crystal	symmetry	method	result
TaVCrRu	No. 99	MACE-MPA-0 (machine-learned potential)	lowest optical phonon at the zone centre (negative if imaginary) 120.7 cm⁻¹
CuHf₄N₃	No. 166	r2SCAN	reflectance (450 nm) 65 %; reflectance (550 nm) 58 %; reflectance (633 nm) 64 %; reflectance (650 nm) 64 %